Computed values

## Rb4CoO2F3 (P21)
DFT-r2SCAN results
maximum on-site magnetic moment: 2.50 μ_B
Js: 0.00 T
magnetic energy difference ΔE = E_other − EFM (lowest-energy other order): -197 meV per magnetic atom

## LiNb₃O₄ (P4̄m2)
DFT-r2SCAN results
remark: the magnetic order is undecided
maximum on-site magnetic moment: 0.88 μ_B
Js: 0.00 T
magnitude of the spin polarisation of the Fermi-level density of states: 0.0 %
magnetic energy difference ΔE = E_other − EFM (lowest-energy other order): -180 meV per magnetic atom

## CoBeAl (I4mm)
DFT-r2SCAN results
remark: the magnetic order is undecided
maximum on-site magnetic moment: 0.47 μ_B
Js: 0.13 T
magnitude of the spin polarisation of the Fermi-level density of states: 47 %
magnetic energy difference ΔE = E_other − EFM (lowest-energy other order): 1 meV per magnetic atom

## Cs2FeGeTe4 (C2)
DFT-r2SCAN results
maximum on-site magnetic moment: 3.42 μ_B
Js: 0.14 T
magnetic energy difference ΔE = E_other − EFM (lowest-energy other order): 2 meV per magnetic atom

## GdLuNi₄ (F4̄3m)
DFT-r2SCAN results
maximum on-site magnetic moment: 7.07 μ_B
Js: 0.00 T
magnitude of the spin polarisation of the Fermi-level density of states: 0.0 %
magnetic energy difference ΔE = E_other − EFM (lowest-energy other order): -1 meV per magnetic atom

## ScTc (Pm-3m)
DFT-r2SCAN results
remark: the magnetic order is undecided
maximum on-site magnetic moment: 0.90 μ_B
Js: 0.34 T
magnitude of the spin polarisation of the Fermi-level density of states: 41 %
magnetic energy difference ΔE = E_other − EFM (lowest-energy other order): 2.4 meV per magnetic atom

## La₂CoSn₄ (Amm2)
r²SCAN+rVV10 results
maximum on-site magnetic moment: 1.26 μ_B
Js: 0.00 T
magnitude of the spin polarisation of the Fermi-level density of states: 0.0 %
magnetic energy difference ΔE = E_other − EFM (lowest-energy other order): -17 meV per magnetic atom

## Fe₂CoPt (Fm3̄m)
r²SCAN+rVV10 results
maximum on-site magnetic moment: 3.22 μ_B
Js: 2.01 T
magnitude of the spin polarisation of the Fermi-level density of states: 75 %
magnetic energy difference ΔE = E_other − EFM (lowest-energy other order): 108 meV per magnetic atom